DFT results

[r²SCAN+rVV10] RbTlHfS3 [P21/m]: hole mass (at 4° from a) = 0.26 m_e, hole mass (along b) = 2.7 m_e, hole mass (at 4° from the normal to the ab plane) = 6.0 m_e